First-principles data

La₂Pd₂Ag (No. 65), -2% biaxial strain in the (001) plane by DFT (r2SCAN) => longest La–neighbour distance in the first coordination sphere 3.442 Å, strain along the (001) plane normal 1.960 %